Crystal & Space group & Method & Result \\
\hline
AlHfTaN4 & P4122 & r²SCAN & unit cell volume 330.1 Å³; number of formula units Z 4 \\
Cd5STe4 & I-4 & HISS & unit-cell volume 651.0 Å³; number of formula units Z 2 \\
Li2NbAsO6 & R-3 & GGA-PBE & unit cell volume (hexagonal axes) 296.1 Å³; number of formula units Z 3 \\
LiAlS2 & Pna21 & HSE & unit-cell volume 318.1 Å³; number of atoms in the cell 16; volume per atom 19.88 Å³ \\
LiZr3N4 & I4/mmm & r²SCAN & cell volume 184.6 Å³; number of atoms in the cell 16; volume per atom 11.54 Å³ \\
CsRb2PF6 & R3 & mBEEF & volume of the unit cell (hexagonal axes, 30 atoms) 638.7 Å³ \\
ordered In0.5Ga0.5N & P4/mmm & GFN1-xTB (tight binding) & unit cell volume 50.29 Å³; number of atoms in the cell 4 \\
W2Ga2Al2Si & C2/m & r²SCAN & volume of the unit cell 205.7 Å³; number of atoms in the cell 14 \\
Rh4Ru & R-3m & HSE & cell volume V (hexagonal axes, Z = 3) 201.5 Å³ \\
TiSnS4 & P-3m1 & PBE+D3(BJ) & cell volume 122.9 Å³; number of atoms in the cell 6 \\
Pb7Bi4Se13 & C2/m & r²SCAN+D4 & unit cell volume (Z = 2) 1413 Å³; volume per atom 29.44 Å³ \\
HfZrNiGa3 & R3m & optPBE-vdW & volume of the conventional unit cell (hexagonal axes) 294.5 Å³; number of atoms in the cell 18; volume per atom 16.36 Å³ \\
nickelous oxide & R-3m & r²SCAN & cell volume V (hexagonal axes) 54.09 Å³; number of atoms in the cell 6 \\
HgSnSeTe & R3m & LDA & unit cell volume (hexagonal axes) 313.5 Å³; number of formula units Z 3 \\
Sr3ScSn12 & P4/mmm & r²SCAN & unit cell volume (Z = 1) 437.9 Å³ \\
Ni4CuAgAl6 & C2/m & GGA-PBEsol & volume of the conventional unit cell (24 atoms) 301.8 Å³; volume per atom 12.58 Å³ \\